DFT results

formula  symmetry  functional  result
Zn<sub>3</sub>MoN<sub>4</sub>  Pmn2<sub>1</sub>  r2SCAN, harmonic  ratio of upper to lower edge energy of the lowest-energy phonon gap with the r2SCAN meta-GGA (taken as 1 if gapless) 1.54; ZPVE (r²SCAN) 68.4 meV/atom; r²SCAN-calculated S<sub>vib</sub> at 298 K 160.0 J/(mol K)
MgBe<sub>3</sub>O<sub>4</sub>  Pmn2<sub>1</sub>  r2SCAN, harmonic  ratio of upper to lower edge energy of the lowest-energy phonon gap with the r2SCAN meta-GGA (taken as 1 if gapless) 1; ZPVE (r²SCAN) 103.6 meV/atom; r²SCAN-calculated S<sub>vib</sub> at 298 K 74.4 J/(mol K)
Sr<sub>2</sub>IrTaO<sub>6</sub>  P2<sub>1</sub>/c  r2SCAN, harmonic  ratio of upper to lower edge energy of the lowest-energy phonon gap with the r2SCAN meta-GGA (taken as 1 if gapless) 1.38; ZPVE (r²SCAN) 60.2 meV/atom; r²SCAN-calculated S<sub>vib</sub> at 298 K 228 J/(mol K)
ThB<sub>2</sub>O<sub>5</sub>  C2/c  r2SCAN, harmonic  ratio of upper to lower edge energy of the lowest-energy phonon gap with the r2SCAN meta-GGA (taken as 1 if gapless) 1.19; ZPVE (r²SCAN) 100.4 meV/atom; r²SCAN-calculated S<sub>vib</sub> at 298 K 144.8 J/(mol K)
LiSc<sub>2</sub>O<sub>3</sub>  Cmcm  r2SCAN, harmonic  ratio of upper to lower edge energy of the lowest-energy phonon gap with the r2SCAN meta-GGA (taken as 1 if gapless) 1; ZPVE (r²SCAN) 65.1 meV/atom; r²SCAN-calculated S<sub>vib</sub> at 298 K 98.4 J/(mol K)
Li<sub>5</sub>Ba<sub>3</sub>Cu<sub>2</sub>  P4/mbm  r2SCAN, harmonic  ratio of upper to lower edge energy of the lowest-energy phonon gap with the r2SCAN meta-GGA (taken as 1 if gapless) 1.45; ZPVE (r²SCAN) 28.5 meV/atom; r²SCAN-calculated S<sub>vib</sub> at 298 K 398 J/(mol K)
V3Cr2  I4/mmm  r2SCAN, harmonic  ratio of upper to lower edge energy of the lowest-energy phonon gap with the r2SCAN meta-GGA (taken as 1 if gapless) 1; ZPVE (r²SCAN) 41.6 meV/atom; r²SCAN-calculated S<sub>vib</sub> at 298 K 126.5 J/(mol K)
Sc<sub>2</sub>CuSe  Cmcm  r2SCAN, harmonic  ratio of upper to lower edge energy of the lowest-energy phonon gap with the r2SCAN meta-GGA (taken as 1 if gapless) 1; ZPVE (r²SCAN) 30.3 meV/atom; r²SCAN-calculated S<sub>vib</sub> at 298 K 133.2 J/(mol K)
cesium nickel fluoride (CsNiF3)  Pm-3m  harmonic phonons (r2SCAN, with PBEsol+U's Born charges)  ratio of upper to lower edge energy of the lowest-energy phonon gap with the r2SCAN meta-GGA (taken as 1 if gapless) 1; ZPVE (r²SCAN) 39.4 meV/atom; r²SCAN-calculated S<sub>vib</sub> at 298 K 140.5 J/(mol K); C<sub>V</sub>(298 K) from r2SCAN harmonic phonons 113.0 J/(mol K); octahedral tilt mode frequency (r2SCAN, negative if imaginary) 196 1/cm
RbVF<sub>6</sub>  R-3  r2SCAN, harmonic  ratio of upper to lower edge energy of the lowest-energy phonon gap with the r2SCAN meta-GGA (taken as 1 if gapless) 1.3; ZPVE (r²SCAN) 53.1 meV/atom; r²SCAN-calculated S<sub>vib</sub> at 298 K 232.8 J/(mol K)
LaYPd4  Cmcm  r2SCAN, harmonic  ratio of upper to lower edge energy of the lowest-energy phonon gap with the r2SCAN meta-GGA (taken as 1 if gapless) 1; ZPVE (r²SCAN) 21.6 meV/atom; r²SCAN-calculated S<sub>vib</sub> at 298 K 246.0 J/(mol K)
TiGeO<sub>4</sub>  Cmmm  r2SCAN, harmonic  ratio of upper to lower edge energy of the lowest-energy phonon gap with the r2SCAN meta-GGA (taken as 1 if gapless) 1; ZPVE (r²SCAN) 77.6 meV/atom; r²SCAN-calculated S<sub>vib</sub> at 298 K 88.8 J/(mol K)